Nb5W4 (space group P-3m1) was studied in PET-OMat-S (machine-learned potential), where its elastic constant C44 equals 62.72 GPa, its polycrystalline Poisson's ratio ν (Hill average) equals 0.390, its polycrystalline P-wave velocity equals 4.730 km/s, its transverse sound velocity vt of the polycrystalline aggregate equals 2.012 km/s and its Debye temperature derived from elastic moduli equals 262.1 K.

Within PET-OMat-S+D3(BJ) (machine-learned potential), CaNaAsO4 (space group I-4) is found to have an elastic constant C44 of 10.55 GPa, a polycrystalline Poisson's ratio ν (Hill average) of 0.376, a polycrystalline P-wave velocity of 4.380 km/s, a transverse sound velocity vt of the polycrystalline aggregate of 1.951 km/s and a Debye temperature derived from elastic moduli of 252.1 K.

Within PET-OMat-S (machine-learned potential), Ga3Co4Ni (space group P4/mmm) is found to have an elastic constant C44 of 109.9 GPa and a polycrystalline Poisson's ratio ν (Hill average) of 0.342.

NiMnZr6 (space group I4/mmm) was studied in MACE-MPA-0 (machine-learned potential), where its elastic constant C44 equals 40.48 GPa, its polycrystalline Poisson's ratio ν (Hill average) equals 0.357, its polycrystalline P-wave velocity equals 4.574 km/s, its transverse sound velocity vt of the polycrystalline aggregate equals 2.156 km/s and its Debye temperature derived from elastic moduli equals 267.2 K.

Within MACE-MPA-0 (machine-learned potential), MoRu2VN4 (space group P3m1) is found to have an elastic constant C44 of 65.02 GPa, a polycrystalline Poisson's ratio ν (Hill average) of 0.335, a polycrystalline P-wave velocity of 6.962 km/s, a transverse sound velocity vt of the polycrystalline aggregate of 3.470 km/s and a Debye temperature derived from elastic moduli of 548.6 K.

AuMg2N (space group R3m) was studied in PET-MAD-S 1.6 (machine-learned potential), where its elastic constant C44 equals 34.72 GPa, its polycrystalline Poisson's ratio ν (Hill average) equals 0.281, its polycrystalline P-wave velocity equals 4.454 km/s, its transverse sound velocity vt of the polycrystalline aggregate equals 2.460 km/s and its Debye temperature derived from elastic moduli equals 336.4 K.

Within PET-MAD-S 1.6 (machine-learned potential), Rh4Ti (space group I4/m) is found to have an elastic constant C44 of 142.4 GPa, a polycrystalline Poisson's ratio ν (Hill average) of 0.290, a polycrystalline P-wave velocity of 5.665 km/s, a transverse sound velocity vt of the polycrystalline aggregate of 3.079 km/s and a Debye temperature derived from elastic moduli of 423.4 K.

ZnAlAsTe (space group R3m) was studied in PET-OMat-S (machine-learned potential), where its elastic constant C44 equals 25.07 GPa, its polycrystalline Poisson's ratio ν (Hill average) equals 0.267, its polycrystalline P-wave velocity equals 4.459 km/s, its transverse sound velocity vt of the polycrystalline aggregate equals 2.515 km/s and its Debye temperature derived from elastic moduli equals 280.0 K.

Within MACE-MPA-0 (machine-learned potential), Pd9InSb2 (space group P-3m1) is found to have an elastic constant C44 of 38.63 GPa, a polycrystalline Poisson's ratio ν (Hill average) of 0.356, a polycrystalline P-wave velocity of 4.276 km/s, a transverse sound velocity vt of the polycrystalline aggregate of 2.020 km/s and a Debye temperature derived from elastic moduli of 264.7 K.

ZnHgCd4Te6 (space group P3m1) was studied in Stillinger-Weber (force field), where its elastic constant C44 equals 16.40 GPa, its polycrystalline Poisson's ratio ν (Hill average) equals 0.314, its polycrystalline P-wave velocity equals 3.351 km/s, its transverse sound velocity vt of the polycrystalline aggregate equals 1.745 km/s and its Debye temperature derived from elastic moduli equals 181.5 K.

Within PET-OMat-S (machine-learned potential), InZr4SiN2 (space group P-6m2) is found to have an elastic constant C44 of 86.17 GPa, a polycrystalline Poisson's ratio ν (Hill average) of 0.283, a polycrystalline P-wave velocity of 5.848 km/s, a transverse sound velocity vt of the polycrystalline aggregate of 3.218 km/s and a Debye temperature derived from elastic moduli of 418.1 K.

Within PET-OMat-S (machine-learned potential), RbIrSe2 (space group P-3m1) is found to have an elastic constant C44 of 23.55 GPa, a polycrystalline Poisson's ratio ν (Hill average) of 0.260, a polycrystalline P-wave velocity of 3.631 km/s, a transverse sound velocity vt of the polycrystalline aggregate of 2.067 km/s and a Debye temperature derived from elastic moduli of 233.7 K.

Within PET-OMat-S+D3(BJ) (machine-learned potential), AlInCd3S6 (space group R3m) is found to have an elastic constant C44 of 13.72 GPa and a polycrystalline Poisson's ratio ν (Hill average) of 0.394.

Within GGA-PBEsol, Ir2Si (space group Fm-3m) is found to have an elastic constant C44 of 44.50 GPa, a polycrystalline Poisson's ratio ν (Hill average) of 0.377, a polycrystalline P-wave velocity of 4.897 km/s, a transverse sound velocity vt of the polycrystalline aggregate of 2.175 km/s and a Debye temperature derived from elastic moduli of 299.0 K.

Rb5AgO2Te (space group P4/mmm) was studied in MACE-MPA-0 (machine-learned potential), where its elastic constant C44 equals 5.76 GPa, its polycrystalline Poisson's ratio ν (Hill average) equals 0.307, its polycrystalline P-wave velocity equals 2.928 km/s, its transverse sound velocity vt of the polycrystalline aggregate equals 1.545 km/s and its Debye temperature derived from elastic moduli equals 157.5 K.

Within HSE, YScVAsO8 (space group I-4m2) is found to have an elastic constant C44 of 52.48 GPa, an energy of mixing ΔE_mix (reference states: Y2VAsO8 and Sc2VAsO8, both in space group I-4m2) of 27.21 meV/atom, a polycrystalline Poisson's ratio ν (Hill average) of 0.323, a polycrystalline P-wave velocity of 7.166 km/s, a transverse sound velocity vt of the polycrystalline aggregate of 3.661 km/s and a Debye temperature derived from elastic moduli of 526.9 K.